crystal; symmetry; theory; unit cell volume [Å³]; number of formula units Z
Mg2NiS4; Cmmm; DFT (PBEsol); 256.2; 2